Calculations on LaHfCu (P4/nmm, #129) with r²SCAN yield an elastic constant (C11) of 110 GPa, an elastic constant (C12) of 30.4 GPa, an elastic constant (C13) of 48.7 GPa, an elastic constant (C33) of 89.9 GPa, an elastic constant (C44) of 24.1 GPa and an elastic constant (C66) of 43.1 GPa. With r²SCAN, we obtain for Mn2CrGe (Fm-3m) a site moments (Mn) of 3.74 μB and a site moments (Cr) of -3.35 μB. Calculations on BaPd3Zn2(11-21) surface (P6/mmm, #191) with r²SCAN yield a work function of 3.4 eV. Calculations on Al2O3(110) surface (Pna21, #33) (outermost layer AlO (out of Al5O8), subsurface Al4O7 (out of Al5O8) and Al6O8, from the bulk band edges) with r²SCAN yield a surface ionization energy of 7.3 eV. With r²SCAN, we obtain for Ge2SO3 (P21, #4) a formation energy of -1.4 eV/atom. With GGA-PBEsol, we obtain for a (110) thin film of CsH2N (~10 Å thick, indexed on the ordered crystal's axes, outermost H replaced by Li) an ionization energy of 1.6 eV. With r2SCAN+rVV10, we obtain for fcc Pt(111)/tetragonal TiAl3(112) a work of separation of 5.42 J/m², a shortest distance across of 2.53 Å and a contact potential of 1.59 eV. With HSE, we obtain for SrCa2LaIr (P4/mmm, #123) a lowest optical phonon at the zone centre (negative if imaginary) of 52.58 cm⁻¹. With r²SCAN, we obtain for Ti2TaPt5(010) surface (Ibam, #72) a surface energy of 2.2 J/m2. Calculations on V15Fe (Cmmm) with r²SCAN yield a density of 6.539 g/cm³, a mean distance to the nearest neighbour of 2.543 Å, a lattice constant a of 5.926 Å, a lattice constant b of 8.357 Å, a lattice constant c of 8.410 Å and a mean distance from the Fe site to its 8 nearest neighbours of 2.536 Å. Calculations on GaTaVO6 (P42nm) with r2SCAN+U yield a quadrupole coupling size (Ta) of 1280 MHz, a highest NQR line (Ta) of 274 MHz, a field gradient Vzz (V) of 7.45 ×10²¹ V/m², a field gradient's asymmetry (V) of 0.03, a quadrupole coupling size (V) of 9.36 MHz and a highest NQR line (V) of 2.01 MHz. With r2SCAN+rVV10, we obtain for B58C8N29H5 glass (at.%, 2.771 g/cc) (remark: a learned potential made the glass; this method failed its lab check; its conductivities tend to be low) a Allen-Feldman thermal conductivity at 300 K of 1.91 W/(m K) and a thermal diffusivity at 300 K of 0.772 mm²/s.